VScMgS$_4$ in No. 8
functional: r²SCAN+rVV10
unit cell volume: 267.3 Å³
number of formula units Z: 2

Zn$_5$Rh$_2$Ru in No. 62
functional: r²SCAN+rVV10
unit cell volume: 425.0 Å³
number of atoms in the cell: 32

Ga$_2$SeS in No. 187
functional: PBE+D3(BJ)
unit cell volume: 183.7 Å³
number of formula units Z: 2

Tc$_2$P$_3$ in No. 12
functional: r²SCAN
unit cell volume (Z = 4): 286.8 Å³

AgRbS in No. 129
functional: GGA-PBEsol
unit cell volume (6 atoms): 146.9 Å³

Sn$_2$SiGeO$_8$ in No. 65
functional: MACE-MPA-0 (machine-learned potential)
unit cell volume: 255.5 Å³
number of formula units Z: 2

Sc$_3$Y$_2$BN$_6$ in No. 156
functional: GGA-PBEsol
unit cell volume (12 atoms): 134.6 Å³

SrCoCu2O4 in P4/mmm
functional: r²SCAN
remark: doubtful
unit cell volume: 106.4 Å³
number of formula units Z: 1

AlIn$_2$Lu in No. 123
functional: HSE12s
unit cell volume: 89.15 Å³
number of atoms in the cell: 4

HgLiCsSe$_2$ in No. 119
functional: PET-OMAD-S (machine-learned potential)
unit cell volume (Z = 2): 273.4 Å³

MgSr$_3$H$_8$ in No. 186
functional: r²SCAN
unit cell volume: 306.5 Å³
number of formula units Z: 2

Sn$_2$Ni$_5$MnN$_2$ in No. 139
functional: HSE
unit cell volume (20 atoms): 237.9 Å³

NbTaTi in No. 62
functional: r²SCAN
unit cell volume (Z = 4): 212.8 Å³
volume per atom: 17.73 Å³

CdBr$_3$ in No. 5
functional: PET-OMat-S (machine-learned potential)
remark: doubtful: it relaxed to a cell whose proportions differ from the given one's by over 8%
unit cell volume: 696.8 Å³
number of atoms in the cell: 16

lacunar spinel V$_4$AlS$_8$ in No. 216
functional: SCAN
unit cell volume (Z = 4): 906.9 Å³
volume per atom: 17.44 Å³

GaSc$_2$As in No. 63
functional: r²SCAN
unit cell volume (16 atoms): 326.1 Å³
volume per atom: 20.38 Å³

Sr$_4$AsSe$_2$Cl in No. 139
functional: r²SCAN+rVV10
unit cell volume (Z = 2): 485.0 Å³
volume per atom: 30.31 Å³

GaCu$_3$K$_2$Te$_4$ in No. 21
functional: r²SCAN
unit cell volume (20 atoms): 537.8 Å³

NiSnH3 in Cmcm
functional: DFT-LDA
unit cell volume (Z = 4): 213.1 Å³

AlInAsP in No. 25
functional: PET-OMAD-S (machine-learned potential)
unit cell volume: 96.11 Å³
number of formula units Z: 1

Te$_2$SO$_7$ in No. 31
functional: r²SCAN+rVV10
unit cell volume: 284.4 Å³
number of atoms in the cell: 20
volume per atom: 14.22 Å³

AgYSe$_2$ in No. 113
functional: MACE-MPA-0 (machine-learned potential)
unit cell volume (8 atoms): 200.1 Å³
volume per atom: 25.01 Å³

InCr4Se8 in F-43m
functional: r²SCAN
unit cell volume: 1192 Å³
number of formula units Z: 4
volume per atom: 22.93 Å³

TiRuNiZn in Pmmm
functional: PET-OMat-S (machine-learned potential)
unit cell volume (Z = 1): 53.39 Å³

CaMn2P2 in P-3m1
functional: PET-OMat-S (machine-learned potential)
unit cell volume: 85.01 Å³
number of formula units Z: 1

Sn$_3$Cd$_3$Se$_2$Te$_4$ in No. 12
functional: GGA-PBEsol
unit cell volume (24 atoms): 657.3 Å³

InAl2N3 in P3m1
functional: SevenNet-l3i5 (machine-learned potential)
unit cell volume: 148.1 Å³
number of atoms in the cell: 12

Zr2HgAl in Amm2
functional: BEEF-vdW
unit cell volume (Z = 2): 169.6 Å³

Cr$_4$Fe$_9$Mg$_3$O$_{24}$ in No. 1
functional: r²SCAN
unit cell volume (Z = 1): 425.2 Å³
volume per atom: 10.63 Å³

MnNb$_4$ in No. 87
functional: GGA-PBEsol
unit cell volume: 160.9 Å³
number of formula units Z: 2

In$_4$IrY in No. 51
functional: r²SCAN
unit cell volume: 271.4 Å³
number of formula units Z: 2
volume per atom: 22.62 Å³

ordered Mg$_{0.5}$Hg$_{0.5}$O in No. 166
functional: r²SCAN
unit cell volume (hexagonal axes, 12 atoms): 160.0 Å³